DFT results

* lithium phosphide (LiP) (P2_1/c), hole transport: r²SCAN with spin–orbit coupling (remark: The undoped crystal's own electrons and holes change the coefficient by 10 μV/K or more up to 10¹⁸ per cm³ at 900 K, and the second set's often at heavier doping and lower temperature too. Those values hang on the gap, and on giving electrons and holes the same relaxation time. r2SCAN usually makes a gap too narrow. HSE06 gives these bands a gap of 1.49 eV) absolute Seebeck coefficient S(T = 600 K) at doping level N = 1e+18 cm⁻³ 647 μV K⁻¹, absolute Seebeck coefficient S(T = 600 K) at doping level N = 1e+19 cm⁻³ 449 μV K⁻¹, absolute Seebeck coefficient S(T = 600 K) at doping level N = 1e+20 cm⁻³ 257 μV K⁻¹, absolute Seebeck coefficient S(T = 600 K) at doping level N = 1e+21 cm⁻³ 97 μV K⁻¹
* ordered Mg0.25Cd0.5Zn0.25Te (I-4), hole transport: HSE06 with spin–orbit coupling absolute Seebeck coefficient S(T = 600 K) at doping level N = 1e+18 cm⁻³ 577 μV K⁻¹, absolute Seebeck coefficient S(T = 600 K) at doping level N = 1e+19 cm⁻³ 380 μV K⁻¹, absolute Seebeck coefficient S(T = 600 K) at doping level N = 1e+20 cm⁻³ 193 μV K⁻¹, absolute Seebeck coefficient S(T = 600 K) at doping level N = 1e+21 cm⁻³ 68 μV K⁻¹
* lithium dysprosium antimonide (Li3DySb2) (P-3m1), n-type carriers: r²SCAN with spin–orbit coupling (remark: The undoped crystal's own electrons and holes change the coefficient by 10 μV/K or more up to 10²⁰ per cm³ at 300 K, up to 10²⁰ at 600 K and up to 10²⁰ at 900 K, and the second set's often at heavier doping and lower temperature too. Those values hang on the overlap, and on giving electrons and holes the same relaxation time. r2SCAN can close a real gap. In the DFT code and without spin-orbit coupling, HSE06 gives these bands a gap of 0.12 eV) absolute Seebeck coefficient S(T = 600 K) at doping level N = 1e+18 cm⁻³ -36 μV K⁻¹, absolute Seebeck coefficient S(T = 600 K) at doping level N = 1e+19 cm⁻³ -48 μV K⁻¹, absolute Seebeck coefficient S(T = 600 K) at doping level N = 1e+20 cm⁻³ -115 μV K⁻¹, absolute Seebeck coefficient S(T = 600 K) at doping level N = 1e+21 cm⁻³ -79 μV K⁻¹
* mercury zinc telluride (HgZn2Te3) (Cc), hole transport: HSE06 with spin–orbit coupling absolute Seebeck coefficient S(T = 600 K) at doping level N = 1e+18 cm⁻³ 541 μV K⁻¹, absolute Seebeck coefficient S(T = 600 K) at doping level N = 1e+19 cm⁻³ 344 μV K⁻¹, absolute Seebeck coefficient S(T = 600 K) at doping level N = 1e+20 cm⁻³ 163 μV K⁻¹, absolute Seebeck coefficient S(T = 600 K) at doping level N = 1e+21 cm⁻³ 52 μV K⁻¹